## trirutile cobalt antimonate, neutral missing cobalt atom (v<sub>Co</sub>), μ_Co at the Co-rich limit
r2SCAN+U results
change in total magnetization: 3 Bohr magnetons

## columbite-type magnesium metavanadate, neutral missing magnesium atom (Va<sub>Mg</sub>), μ_Mg at the Mg-rich limit
DFT-r2SCAN results
change in total magnetization: 0.0 Bohr magnetons